r2SCAN + spin-orbit coupling gives Mo2Co in #140 a MAE per unit volume of 0.97 MJ/m³ and an anisotropy energy E_ani of 0.25 meV per magnetic atom.

r2SCAN + spin-orbit coupling gives RbK2CuF8 in P2/m a MAE per unit volume of 0.074 MJ/m³ and an anisotropy energy E_ani of 0.088 meV per magnetic atom.

r2SCAN + spin-orbit coupling gives MnCo2ZnC in #123 a MAE per unit volume of -1.49 MJ/m³, an anisotropy energy E_ani of -0.17 meV per magnetic atom and a μ₀M_spin of 1.22 T.

r2SCAN + spin-orbit coupling predicts that Cr6GaAs in #148 has a MAE per unit volume of 0.56 MJ/m³ and an anisotropy energy E_ani of 0.068 meV per magnetic atom.

r2SCAN + spin-orbit coupling predicts that V2MoCr in #44 has a MAE per unit volume of 0.077 MJ/m³ and an anisotropy energy E_ani of 0.013 meV per magnetic atom.

r2SCAN + spin-orbit coupling gives BiMgRuO6 in #163 a MAE per unit volume of 1.92 MJ/m³ and an anisotropy energy E_ani of 1.3 meV per magnetic atom.

r2SCAN + spin-orbit coupling gives KAgMnI4 in #82 a MAE per unit volume of 0.45 MJ/m³ and an anisotropy energy E_ani of 0.76 meV per magnetic atom.

r2SCAN + spin-orbit coupling gives Ti3Fe2Co in P-3m1 a MAE per unit volume of 0.0051 MJ/m³, an anisotropy energy E_ani of 0.0008 meV per magnetic atom and a μ₀M_spin of 0.16 T.

r2SCAN + spin-orbit coupling predicts that Mg2Co3Si in #166 has a MAE per unit volume of 1.46 MJ/m³ and an anisotropy energy E_ani of 0.24 meV per magnetic atom.

r2SCAN + spin-orbit coupling predicts that Fe6NiIr in #123 has a MAE per unit volume of -2.89 MJ/m³, an anisotropy energy E_ani of -0.25 meV per magnetic atom and a μ₀M_spin of 2.25 T.

r2SCAN + spin-orbit coupling gives BaF3 in #166 a MAE per unit volume of 0.050 MJ/m³ and an anisotropy energy E_ani of 0.019 meV per magnetic atom.

r2SCAN + spin-orbit coupling gives RuPd8 in #139 a MAE per unit volume of 0.70 MJ/m³, an anisotropy energy E_ani of 0.59 meV per magnetic atom, a μ₀H_a of 3.6 T, a magnetic hardness parameter √(K/(μ₀M_s²)) of 1.92, a theoretical maximum energy product of 48 kJ/m³ and a μ₀M_spin of 0.49 T.

r2SCAN + spin-orbit coupling predicts that FeVMoO7 in #2 has a MAE per unit volume of 0.060 MJ/m³ and an anisotropy energy E_ani of 0.054 meV per magnetic atom.

r2SCAN + spin-orbit coupling predicts that Mn3Pd3Pt2 in #65 has a MAE per unit volume of 1.90 MJ/m³, an anisotropy energy E_ani of 0.47 meV per magnetic atom, a μ₀H_a of 11 T, a magnetic hardness parameter √(K/(μ₀M_s²)) of 3.70, a theoretical maximum energy product of 35 kJ/m³ and a μ₀M_spin of 0.42 T.

r2SCAN + spin-orbit coupling predicts that MnSnF6 in #225 has a MAE per unit volume of -0.043 MJ/m³ and an anisotropy energy E_ani of -0.037 meV per magnetic atom.

r2SCAN + spin-orbit coupling gives Pd2CrTe6 in C2/m a MAE per unit volume of 0.39 MJ/m³ and a μ₀M_spin of 0.13 T.